monoclinic ordered Sc₀.₁₂₅Ga₀.₈₇₅N (#8)
functional: DFT (r2SCAN)
largest Pockels coefficient: 0.89 pm/V
largest n3r: 11.7 pm/V
largest n3r over the permittivity along the field: 1.16 pm/V

monoclinic Zn(IO₃)₂ (#4)
functional: DFT (r2SCAN)
largest Pockels coefficient: 9.04 pm/V
largest n3r: 65.4 pm/V
largest n3r over the permittivity along the field: 8.80 pm/V